{"compound": "MnRh", "space_group": "Pm-3m", "system": "(111) surface, ending in Mn over Rh", "method": "r2SCAN", "workfunction [eV]": 3.95}
{"compound": "orthorhombic PdNa₂Se₂", "space_group": "Cmc2₁", "method": "r²SCAN+SOC", "remark": "The undoped crystal's own electrons and holes change the coefficient by 10 μV/K or more up to 10¹⁹ per cm³ at 900 K, and the second set's often at heavier doping and lower temperature too. Those values, of which some even have their sign reversed, hang on the gap, and on giving electrons and holes the same relaxation time. r2SCAN usually makes a gap too narrow. HSE06 gives these bands a gap of 1.54 eV", "intrinsic Seebeck coefficient at 600 K with DOS scattering [μV K⁻¹]": -545, "intrinsic Seebeck coefficient at 900 K with DOS scattering [μV K⁻¹]": -436}
{"compound": "CeCu2NpO2S2", "space_group": "P4mm", "method": "r2SCAN", "VB effective density of states at 300 K [cm^-3]": 1e+21, "splitting between the top valence band and the next same-spin band [eV]": 0.17, "energy separation between the spin-up and spin-down valence-band maxima [eV]": 1.34}
{"compound": "triclinic C₁₂H₈Cl₂FeO₄S₈", "space_group": "P-1", "method": "r²SCAN+rVV10", "elastic constant C45 [GPa]": -3.1, "elastic constant C46 [GPa]": 7.4, "elastic constant C56 [GPa]": -0.6}
{"compound": "cubic Ga₁₆Ru₇Sc₆", "space_group": "Fm-3m", "method": "r²SCAN+rVV10", "theoretical density [g/cm^3]": 7.50, "energy relative to competing phases [meV/atom]": 52, "energy of cohesion [eV/atom]": 4.72, "density of states at the Fermi level [per eV per atom]": 0.44}
{"compound": "tetragonal PbSr₄Se₅", "space_group": "I4/m", "method": "r²SCAN+rVV10 shifted to the HSE06 gap", "n_o(589 nm)": 2.57, "refractive index along the c axis at 589 nm": 2.98}
{"compound": "rhombohedral Au₂Zr₂C", "space_group": "R-3m", "method": "r2SCAN", "theoretical density [g/cm^3]": 11.18, "mean distance to the closest neighbouring atom [angstrom]": 2.533, "lattice constant a [angstrom]": 3.354, "c-axis length [angstrom]": 26.91, "average Zr-site bond length (3 nearest neighbors) [angstrom]": 2.308}
{"compound": "monoclinic Mn₂CoSr₈N₈", "space_group": "C2/m", "method": "r2SCAN", "elastic constant C44 [GPa]": 35.6, "elastic constant C55 [GPa]": 29.4, "elastic constant C66 [GPa]": 35.7, "elastic constant C15 [GPa]": 12.2, "elastic constant C25 [GPa]": -3.6, "elastic constant C35 [GPa]": 4.7}
{"compound": "triclinic GaAlAg₂SSe₃", "space_group": "P1", "method": "PET-OMAD-S (machine-learned potential)", "lowest zone-centre optic mode frequency (negative when imaginary) [1/cm]": 24.04}
{"compound": "P4/nmm CuMnAs (001)/Pm-3m TaIr₃ (100) interface", "method": "r²SCAN+rVV10", "work of separation [J/m2]": 5.49, "shortest nearest-neighbor distance across the interface [angstrom]": 2.69, "CPD [eV]": -0.75}
{"compound": "tetragonal CdAg₂SiO₄", "space_group": "I-4", "method": "r2SCAN", "bulk modulus divided by modulus of rigidity": 5.89, "longitudinal wave velocity [km/s]": 4.37, "sound velocity v_T (shear mode) [km/s]": 1.62, "average acoustic velocity [km/s]": 1.84, "Debye temperature T_D [K]": 232, "minimal lattice thermal conductivity (k_min) [W/mK]": 0.76}
{"compound": "monoclinic NpLa₂Cs₃S₆", "space_group": "C2/m", "method": "r²SCAN+rVV10 shifted to the HSE06 gap", "calculated onset energy in excess of the band gap E_g [eV]": 0.08, "absorption threshold for vertical transitions at α = 10 μm⁻¹ [eV]": 3.98, "optical absorption coefficient for vertical transitions at a wavelength of 589 nm [per μm]": 2.4, "maximum theoretical PV efficiency for a 0.5-micrometer-thick absorber (direct absorption only) [%]": 21.1}
{"compound": "tetragonal PdMgLaGe₂", "space_group": "I-4m2", "method": "r2SCAN", "ω_p [eV]": 3.9, "Fermi-surface rms of the electron group velocity [×10⁶ m/s]": 0.66, "electron–phonon coupling-weighted log-average phonon energy ħω_log [meV]": 14, "coupling-weighted RMS phonon energy [meV]": 17, "EPC constant λ × second moment of the phonon energy ⟨ω²⟩ [meV²]": 76, "phonon energy at which the cumulative electron-phonon coupling λ(ω) reaches half its total [meV]": 14}
{"compound": "3R-tungsten diselenide", "space_group": "R3m", "system": "Nb-on-W substitution (Nb_W), optimal growth conditions for forming the defect", "method": "r²SCAN+rVV10 with HSE06 band edges", "formation energy ΔE_f with the Fermi level at the center of the bandgap [eV]": -0.45}
{"compound": "monoclinic Sb₂AsS₂", "space_group": "C2/m", "system": "+2.25% equibiaxial strain in (001)", "method": "rVV10", "remark": "doubtful: the gap is so narrow that the bands may be crossed or inverted", "calculated bandgap energy [eV]": 0.04}
{"compound": "trigonal Zn₂Pt₂LaBa", "space_group": "P-3m1", "method": "r2SCAN", "ε_1 at 633 nm": -9.1, "imaginary part of the dielectric function at 633 nm": 13}